beta-GaS (P63/mmc) was studied in r2SCAN, where its bulk modulus equals 26 GPa. Measurements on GaS (P63/mmc) find a bulk modulus of 37 GPa.
Within r2SCAN+rVV10, ZnSrCl4 (I41/a) is found to have a bulk modulus of 40 GPa.
Within r2SCAN, Sc3SiSe (P21/m) is found to have a bulk modulus of 71 GPa.
Within r2SCAN, PtAlO4 (I41md) is found to have a bulk modulus of 244 GPa.
Within r2SCAN, Mo3InSe3 (P63/m) is found to have a bulk modulus of 40 GPa.
Within B3LYP, titanite-type CaSi2O5 (C2/c) is found to have a bulk modulus of 173 GPa. When CaSi2O5 (C2/c) is measured, the bulk modulus is 178.2 GPa (titanite A2/a, isothermal, A2/a phase stable above about 0.2 GPa, K' fixed at 4, high-pressure X-ray diffraction).
Hf3CSb (Cmcm) was studied in r2SCAN, where its bulk modulus equals 153 GPa.
MgZr4Ir5 (P4/mmm) was studied in r2SCAN, where its bulk modulus equals 186 GPa.
FeHfSi2 (Pbam) was studied in r2SCAN, where its bulk modulus equals 154 GPa.
Within PBEsol, HfPbSi2CGe3 (Cm) is found to have a bulk modulus of 69 GPa.
Al4AuCuSc6 (I4/mmm) was studied in PBEsol, where its bulk modulus equals 89 GPa.
Within PET-MAD-S 1.6 (machine-learned potential), In4Ag2Y (P4/mmm) is found to have a bulk modulus of 60 GPa.
Within r2SCAN+rVV10, Bi2Y2O (C2/m) is found to have a bulk modulus of 57 GPa.
UO2 (Fm-3m) was studied in PBE, where its bulk modulus equals 200 GPa. As measured, it has a bulk modulus of 204 GPa (fluorite, ceramic, 300 K, corrected to full density, sound speeds).
Within SevenNet-0 (machine-learned potential), Al2Zn2Ti2Hf (Cm) (Cm ordering, 70% unlike pairs) is found to have a bulk modulus of 105 GPa.
AlLiKRbH6 (R-3m) was studied in r2SCAN, where its bulk modulus equals 27 GPa.
Within r2SCAN+rVV10, Au4Ba3Sb4 (C2/m) is found to have a bulk modulus of 57 GPa.
Within MACE-MPA-0 (machine-learned potential), K3Au2Br (P4/mmm) is found to have a bulk modulus of 14 GPa.
Within r2SCAN, YScCu (Pnma) is found to have a bulk modulus of 67 GPa.
Within r2SCAN, RhBaP (P213) is found to have a bulk modulus of 88 GPa.
C10H4Br4N2 (P-1) was studied in r2SCAN+rVV10, where its bulk modulus equals 10 GPa.
Within r2SCAN, Cu2Sr3Si4 (C2/m) is found to have a bulk modulus of 65 GPa.
Within r2SCAN, Al8NbY3 (R3m) is found to have a bulk modulus of 98 GPa.
Within SevenNet-0 (machine-learned potential), La2Ni2SnSiN2 (P21/m) (2 + 2 superlattice) is found to have a bulk modulus of 105 GPa.
AlGa18InN20 (Pmm2) was studied in r2SCAN, where its bulk modulus equals 193 GPa.
Within r2SCAN, Ga2Sr3O6 (Pa-3) (spin polarization neglected) is found to have a bulk modulus of 88 GPa.
Ni9TiSi2 (P4/mmm) was studied in r2SCAN, where its bulk modulus equals 231 GPa.
SnSrGe (P3m1) was studied in r2SCAN, where its bulk modulus equals 44 GPa.
PtMg8 (I4/mmm) was studied in r2SCAN, where its bulk modulus equals 50 GPa.
half-Heusler ZnLiAs (F-43m) was studied in r2SCAN+rVV10, where its bulk modulus equals 63 GPa.
Within r2SCAN+rVV10, In2Te2S (Imm2) is found to have a bulk modulus of 25 GPa.
Within r2SCAN, CrRh2Cu (P4/mmm) is found to have a bulk modulus of 202 GPa.